Simulation summary

[PBEsol] 4H-SiC: unit-cell volume (8 atoms) = 82.67 Å³, volume per atom = 10.33 Å³
[r²SCAN+rVV10] triclinic YAg5Te4 (space group P-1): conventional cell volume (Z = 2) = 524.0 Å³
[PBEsol] rhombohedral Al7P4Sb3 (space group R3m): unit-cell volume (hexagonal axes, Z = 3) = 1008 Å³
[SCAN] simple cubic As: unit-cell volume (1 atom) = 19.57 Å³, volume per atom = 19.57 Å³
[LDA] orthorhombic HfTiGe2 (space group Pmma): volume of the unit cell (8 atoms) = 132.8 Å³, volume per atom = 16.60 Å³
[PBEsol] tetragonal Sc2Ga2AlN5 (space group I-4m2): cell volume V = 245.8 Å³, number of formula units Z = 2
[LDA] Ca4AuCu3 (space group Pmm2): cell volume V = 176.3 Å³, number of atoms in the cell = 8
[PBEsol] hexagonal PaPtP (space group P63/mmc): cell volume (Z = 2) = 111.5 Å³
[MACE-MPA-0 (machine-learned potential)] trigonal Mg2Au2AsSb (space group P3m1): cell volume V = 130.4 Å³, number of formula units Z = 1, volume per atom = 21.73 Å³
[r2SCAN] rhombohedral Fe3Co2Ga3 (space group R3m): conventional cell volume (hexagonal axes) = 290.6 Å³, number of formula units Z = 3, volume per atom = 12.11 Å³
[PBE] monoclinic Sr2UTe3 (space group C2/m): volume of the conventional unit cell (24 atoms) = 840.2 Å³
[PBEsol] cubic CuNi4FeS8 (space group F-43m): cell volume V = 812.2 Å³, number of atoms in the cell = 56
[PBE] tetragonal Fe2Be (space group I4/mcm): unit-cell volume (Z = 4) = 119.5 Å³
[r²SCAN+rVV10] cubic NaCrF6 (space group Fm-3m): unit-cell volume (32 atoms) = 514.2 Å³
[HSE06] ErSi (space group Cmcm): conventional cell volume (8 atoms) = 166.2 Å³
[r²SCAN+rVV10] orthorhombic Rb2MnCrS4 (space group Fddd): volume of the unit cell = 1732 Å³, number of formula units Z = 8
[PBE] tetragonal RbAu4In2 (space group I4/mcm): unit cell volume = 687.4 Å³, number of formula units Z = 4
[r2SCAN] orthorhombic Sc2ZrGe3 (space group Cmcm): cell volume (24 atoms) = 454.6 Å³
[r²SCAN+U] triclinic Ca8La8Co7Nb8VO48 (space group P1): volume of the conventional unit cell = 993.6 Å³, number of atoms in the cell = 80, volume per atom = 12.42 Å³
[SevenNet-l3i5 (machine-learned potential)] orthorhombic YNiRh4 (space group Cmmm): unit cell volume = 199.5 Å³, number of formula units Z = 2
[PBE] zinc-blende ZnSe (space group F-43m): conventional cell volume = 187.9 Å³, number of atoms in the cell = 8
[optPBE-vdW] cubic Cs2KMoF6 (space group Fm-3m): unit cell volume (Z = 4) = 803.6 Å³, volume per atom = 20.09 Å³
[r2SCAN] CoRh (space group Amm2) (remark: doubtful): unit cell volume = 151.0 Å³, number of formula units Z = 6
[SevenNet-0 (machine-learned potential)] monoclinic HfZrW2C2N2 (space group C2/m): unit-cell volume (32 atoms) = 369.6 Å³, volume per atom = 11.55 Å³